{"formula": "chalcopyrite AgAlTe2", "xc": "r2SCAN", "hole effective mass in the Fröhlich model [m0]": 0.42, "electron Fröhlich mass [m0]": 0.14}